Computed values

orthorhombic NaSi2N3 (Cmc21)
functional: r2SCAN meta-GGA
isochoric specific heat at 298 K: 0.747 J/(g K)

trigonal SrCa2As2 (P-3m1)
functional: r2SCAN+rVV10
isochoric specific heat at 298 K: 0.375 J/(g K)

BaNi4O8 (R-3m)
functional: r2SCAN+U
isochoric specific heat at 298 K: 0.460 J/(g K)

orthorhombic AgP2O6 (Cmcm)
functional: r2SCAN meta-GGA
isochoric specific heat at 298 K: 0.546 J/(g K)

rhombohedral Sr3ScRhO6 (R-3c)
functional: r2SCAN meta-GGA
isochoric specific heat at 298 K: 0.441 J/(g K)

tetragonal Hg2CdZnS4 (I-42m)
functional: r2SCAN meta-GGA
isochoric specific heat at 298 K: 0.262 J/(g K)

cubic calcium nitride (Ca3N2) (Ia-3)
functional: r2SCAN meta-GGA
isochoric specific heat at 298 K: 0.719 J/(g K)

orthorhombic Ba2LaAlTe5 (Cmc21)
functional: r2SCAN+rVV10
isochoric specific heat at 298 K: 0.202 J/(g K)

monoclinic Ca5N2S2 (C2/m)
functional: r2SCAN meta-GGA
isochoric specific heat at 298 K: 0.679 J/(g K)

triclinic CH2N4 (P1)
functional: r2SCAN+rVV10
isochoric specific heat at 298 K: 0.951 J/(g K)

monoclinic CaHfSi2O7 (C2)
functional: r2SCAN meta-GGA
isochoric specific heat at 298 K: 0.478 J/(g K)

rhombohedral Al3O3(PO4) (R3m)
functional: r2SCAN meta-GGA
isochoric specific heat at 298 K: 0.756 J/(g K)